Crystal, Space group, Case, Method, Result, lab value
WNCl2, Imm2, -, r2SCAN+U+rVV10, calculated density 5.54 g cm⁻³; formation energy ΔEcp relative to the most competing phases 205 meV per atom, -
cubic CsAlTiO4 (cesium aluminum titanium oxide), No. 216, -, r2SCAN meta-GGA, calculated density 3.27 g cm⁻³; formation energy ΔEcp relative to the most competing phases 6 meV per atom; E_coh 5.97 eV atom⁻¹, -
Na2MgGeO4, Pmn21, -, r2SCAN meta-GGA, calculated density 3.24 g cm⁻³; formation energy ΔEcp relative to the most competing phases 35 meV per atom; E_coh 4.56 eV atom⁻¹, -
hexagonal Rh-Pb compound RhPb, No. 194, -, r2SCAN meta-GGA, calculated density 12.48 g cm⁻³; E_coh 4.27 eV atom⁻¹; DOS at EF 0.37 per eV per atom, -
monoclinic Sb2O6S, No. 5, -, r2SCAN+D4, calculated density 4.44 g cm⁻³; formation energy ΔEcp relative to the most competing phases 29 meV per atom, Sb2O6S (phase not stated): density = 4.89 g/cm³ (listed as specific gravity)
hexagonal CaY2Be3Si3 (calcium yttrium beryllium silicide), No. 189, -, r2SCAN meta-GGA, calculated density 3.37 g cm⁻³; formation energy ΔEcp relative to the most competing phases 29 meV per atom; E_coh 4.56 eV atom⁻¹; DOS at EF 0.38 per eV per atom, -
tetragonal NiBe7B2 (nickel beryllium boride), No. 139, -, r2SCAN meta-GGA, calculated density 2.95 g cm⁻³; E_coh 4.45 eV atom⁻¹; DOS at EF 0.26 per eV per atom, -
Cs2AgFe2O3, P63/m, -, r2SCAN meta-GGA, calculated density 4.93 g cm⁻³; formation energy ΔEcp relative to the most competing phases 201 meV per atom; E_coh 3.90 eV atom⁻¹, -
cubic Ti-Fe compound TiFe3, No. 221, -, r2SCAN meta-GGA, calculated density 7.09 g cm⁻³; formation energy ΔEcp relative to the most competing phases 163 meV per atom; E_coh 4.67 eV atom⁻¹; DOS at EF 0.97 per eV per atom, -
SrCuO2, Cmcm, -, r2SCAN meta-GGA, calculated density 5.34 g cm⁻³; E_coh 4.71 eV atom⁻¹, "density = 5.32 g/cm³ (single crystal, X-ray density)"
tetragonal Cu8P4H, No. 99, spin polarisation off, r2SCAN meta-GGA, calculated density 6.29 g cm⁻³; E_coh 3.64 eV atom⁻¹; DOS at EF 0.32 per eV per atom, -
rhombohedral Cu2ReO3C3N3, No. 146, -, r2SCAN meta-GGA, calculated density 3.45 g cm⁻³; formation energy ΔEcp relative to the most competing phases 385 meV per atom; E_coh 5.30 eV atom⁻¹, -
rhombohedral Ca9Mn7Tc16O48 (calcium manganese technetium oxide), No. 146, -, r2SCAN meta-GGA, calculated density 5.59 g cm⁻³; E_coh 5.58 eV atom⁻¹, -
cubic InNbO3 (indium niobium oxide), No. 227, -, r2SCAN meta-GGA, calculated density 5.74 g cm⁻³; formation energy ΔEcp relative to the most competing phases 69 meV per atom; E_coh 5.75 eV atom⁻¹; DOS at EF 0.05 per eV per atom, -
orthorhombic Zn2ThSe4 (zinc thorium selenide), No. 66, -, r2SCAN meta-GGA, calculated density 6.69 g cm⁻³; formation energy ΔEcp relative to the most competing phases 97 meV per atom; E_coh 3.97 eV atom⁻¹, -
tetragonal thallium indium diselenide, -, -, r2SCAN meta-GGA, calculated density 6.86 g cm⁻³; formation energy ΔEcp relative to the most competing phases -41 meV per atom; E_coh 3.06 eV atom⁻¹, "density = 7.18 g/cm³ (tetragonal, single crystal, 293 K)"